r2SCAN with spin–orbit coupling predicts that CuErSrS<sub>3</sub> in Cmcm has a undoped Seebeck coefficient with scattering by density of states (900 K) of -818 μV/K.
r2SCAN with spin–orbit coupling predicts that AlNaSi in P4/nmm (remark: The undoped crystal's own electrons and holes change the coefficient by 10 μV/K or more up to 10²¹ per cm³ at 300 K, up to 10²¹ at 600 K and up to 10²¹ at 900 K, and the second set's often at heavier doping and lower temperature too. Those values hang on the overlap, and on giving electrons and holes the same relaxation time. r2SCAN can close a real gap. HSE06 gives these bands no gap) has a undoped Seebeck coefficient with scattering by density of states (300 K) of -40 μV/K, a undoped Seebeck coefficient with scattering by density of states (600 K) of -55 μV/K and a undoped Seebeck coefficient with scattering by density of states (900 K) of -42 μV/K.
r2SCAN with spin–orbit coupling gives ScBiO<sub>4</sub> in Cmmm (remark: The undoped crystal's own electrons and holes change the coefficient by 10 μV/K or more up to 10¹⁹ per cm³ at 900 K, and the second set's often at heavier doping and lower temperature too. Those values, of which some even have their sign reversed, hang on the gap, and on giving electrons and holes the same relaxation time. r2SCAN usually makes a gap too narrow. HSE06 gives these bands a gap of 1.80 eV) a undoped Seebeck coefficient with scattering by density of states (600 K) of -676 μV/K and a undoped Seebeck coefficient with scattering by density of states (900 K) of -456 μV/K.